Calculated properties

PET-OMAD-S (machine-learned potential) run on AgBaSb in P6̄m2, hexagonal finished: cell volume V = 92.51 Å³, number of atoms in the cell = 3
r2SCAN run on DyO₂Rb in R3̄m, rhombohedral finished: cell volume V (hexagonal axes) = 205.7 Å³, number of formula units Z = 3
MACE-MPA-0 (machine-learned potential) run on LaScTa2O8 in P2 finished: cell volume V = 158.0 Å³, number of atoms in the cell = 12
r2SCAN run on C₂Ta₂Ti in Immm, orthorhombic finished: cell volume V (10 atoms) = 127.1 Å³
PET-OMat-S (machine-learned potential) run on AsLiRh₂ in Fm3̄m, cubic finished: cell volume V (16 atoms) = 208.5 Å³
PET-OMat-S (machine-learned potential) run on Co₄MgS₆ in R3̄, rhombohedral finished: cell volume V (hexagonal axes, Z = 3) = 466.2 Å³
vdW-DF3-opt2 run on tungsten sulfide selenide in R3m, rhombohedral finished: cell volume V (hexagonal axes) = 172.0 Å³, number of formula units Z = 3
PBE run on HfO₅W in I4mm, tetragonal finished: cell volume V = 275.9 Å³, number of atoms in the cell = 14
r2SCAN+D4 run on β-cobalt monoaluminide finished: cell volume V (Z = 1) = 22.52 Å³
r2SCAN run on Fe₅GaMn₂N₈ in Cmm2, orthorhombic finished: cell volume V (32 atoms) = 352.6 Å³, volume per atom = 11.02 Å³
r2SCAN run on Eu₂F₇K in Cmmm, orthorhombic finished: cell volume V (Z = 2) = 363.4 Å³
r2SCAN+D3(BJ) run on C₂Nb₃Si₂V in Pm, monoclinic finished: cell volume V = 105.3 Å³, number of formula units Z = 1